Simulation summary

## Rb2Mo2O7 (space group Ama2)
r2SCAN results
ΔE_hull: 6 meV/atom
cohesive energy: 5.21 eV/atom
theoretical density: 4.00 g/cm³

## Mg2ZnAl3 (space group R-3m)
r2SCAN results
average Bader volume of Mg: 7.0 Å3
average Bader volume of Zn: 24.3 Å3
average Bader volume of Al: 23.0 Å3

## Ba2CdReO6 (space group Fm-3m)
HSE06 results
calculated energy band gap: 1.38 eV

## C20H15FN2O2 (space group P-1)
r²SCAN+rVV10 results
formation energy: -0.12 eV/atom

## CdBe2Se3 (space group Cmc21), (110) surface
r²SCAN+rVV10 results
surface energy: 0.55 J/m²

## Ho3Ag4Sn4 (space group Immm), (001) surface, ending in Ho over 2 Ag
r2SCAN results
work function: 3.39 eV

## C6H5NO5S (space group P-1)
r²SCAN+rVV10 results
ΔE_hull: 213 meV/atom
cohesive energy: 5.00 eV/atom
theoretical density: 1.89 g/cm³

## CsKCuBr4 (space group P21/m)
r²SCAN+rVV10 results
ΔE_hull: 30 meV/atom
cohesive energy: 3.01 eV/atom
theoretical density: 3.98 g/cm³

## non-crystalline SiZnOx (Si:Zn = 71:29)
r²SCAN with HSE06's shift results
remark: a learned potential made the glass
calculated Tauc bandgap Eg: 4.764 eV
refractive index at 633 nm: 1.547

## EuMn2O3 (space group P-3m1)
r²SCAN+U results
average on-site plus induced spin moment μs per Eu: 6.97 μB
average on-site plus induced spin moment μs per Mn: 4.94 μB

## CrSnO4 (space group C2/m)
r²SCAN+U results
Pugh's ductility index (B/G): 2.01
longitudinal sound velocity vL: 7.69 km s⁻¹
shear wave velocity: 4.20 km s⁻¹
average sound speed v_avg: 4.69 km s⁻¹
Debye temperature: 630 K
minimum lattice thermal conductivity: 1.8 W m-1 K-1

## NiCuSb2 (space group Pnnm), (121) surface, ISPIN = 1
r2SCAN results
work function: 4.53 eV